Simulation summary

Compound, Symmetry, Functional, Result
bismuth chromium uranium oxide BiCrUO6, P-31c, r²SCAN+U, energy above hull 40 meV/atom; density 7.96 g/cm³
cesium cadmium iridium bromide CsCdIrBr6, P312, r²SCAN+rVV10, hole mass (in the ab plane) 4.7 m_e; hole mass (along c) 13 m_e
lithium yttrium bismuth sulfide Li2YBiS4, P2/m, r²SCAN shifted to the HSE06 gap + SOC, calculated onset above band gap 0.46 eV; onset of direct absorption at 10 per μm 2.69 eV; direct absorption at 589 nm 0.00 per μm; efficiency of an ideal solar cell 0.5 μm thick by direct absorption 10.1 %
kalistrontite (potassium strontium sulfate), -, r2SCAN, energy of formation -2.23 eV per atom